Calculated properties

## trigonal NdErO₂CN₂ (P3m1)
r2SCAN results
electron density of states mass: 0.80 m_e
effective density of conduction states at 300 K: 1.8e+19 per cm³
distance to the next conduction band: 1.04 eV
hole mass: 3.0 m_e
hole density of states mass: 8.1 m_e
effective density of valence states at 300 K: 5.8e+20 per cm³

## triclinic PdAc₃O₆ (P-1)
r2SCAN results
electron density of states mass: 11 m_e
effective density of conduction states at 300 K: 9e+20 per cm³
distance to the next conduction band of its spin: 1.91 eV
hole mass: 5.9 m_e
hole density of states mass: 5.7 m_e
effective density of valence states at 300 K: 3.4e+20 per cm³

## LiOsO2F2 (P21/c)
r2SCAN results
electron density of states mass: 9.2 m_e
effective density of conduction states at 300 K: 7e+20 per cm³
distance to the next conduction band of its spin: 0.00 eV
hole mass: 2.6 m_e
hole density of states mass: 12 m_e
effective density of valence states at 300 K: 1e+21 per cm³

## SrYAgF6 (P-31c)
r2SCAN results
electron density of states mass: 0.64 m_e
effective density of conduction states at 300 K: 1.3e+19 per cm³
distance to the next conduction band: 0.90 eV
distance to the next valence band: 0.00 eV

## MgAl2Se4 (R-3m)
r2SCAN+rVV10 results
electron density of states mass: 0.21 m_e
effective density of conduction states at 300 K: 2.5e+18 per cm³
distance to the next conduction band: 0.41 eV
hole mass: 2.2 m_e
hole density of states mass: 5.3 m_e
effective density of valence states at 300 K: 3.1e+20 per cm³

## orthorhombic GaKH₂ (Pnma)
r2SCAN results
electron density of states mass: 0.88 m_e
effective density of conduction states at 300 K: 2.1e+19 per cm³
distance to the next conduction band: 0.00 eV
hole mass: 0.31 m_e
hole density of states mass: 2.0 m_e
effective density of valence states at 300 K: 7.2e+19 per cm³

## orthorhombic Pu₃CsF₉ (Amm2)
r2SCAN results
electron density of states mass: 14 m_e
effective density of conduction states at 300 K: 1.3e+21 per cm³
distance to the next conduction band of its spin: 0.00 eV
distance to the conduction bottom of the other spin: 0.29 eV
hole mass: 3.1 m_e
hole density of states mass: 2.8 m_e

## monoclinic Ag₃PS₃ (P2₁/c)
r2SCAN results
electron density of states mass: 0.96 m_e
effective density of conduction states at 300 K: 2.4e+19 per cm³
distance to the next conduction band: 0.19 eV
hole mass: 2.3 m_e
hole density of states mass: 4.2 m_e
effective density of valence states at 300 K: 2.2e+20 per cm³

## zeta-V₂O₅
r2SCAN results
electron density of states mass: 4.2 m_e
effective density of conduction states at 300 K: 2.1e+20 per cm³
distance to the next conduction band: 0.27 eV
hole mass: 6.9 m_e
hole density of states mass: 9.7 m_e
effective density of valence states at 300 K: 7.5e+20 per cm³

## tetragonal Tc₂LaNaO₈ (I-4)
r2SCAN results
electron density of states mass: 2.0 m_e
effective density of conduction states at 300 K: 6.9e+19 per cm³
distance to the next conduction band of its spin: 0.35 eV
distance to the conduction bottom of the other spin: 0.04 eV
hole mass: 15 m_e
hole density of states mass: 12 m_e

## orthorhombic RbFrSb₃ (Fmmm)
r2SCAN+rVV10 results
electron density of states mass: 1.7 m_e
effective density of conduction states at 300 K: 5.5e+19 per cm³
distance to the next conduction band: 0.09 eV
hole mass: 0.37 m_e
hole density of states mass: 0.37 m_e
effective density of valence states at 300 K: 5.7e+18 per cm³

## monoclinic BiLaO₃ (P2₁/m)
r2SCAN results
electron density of states mass: 2.5 m_e
effective density of conduction states at 300 K: 9.8e+19 per cm³
distance to the next conduction band: 0.26 eV
hole mass: 3.5 m_e
hole density of states mass: 5.8 m_e
effective density of valence states at 300 K: 3.5e+20 per cm³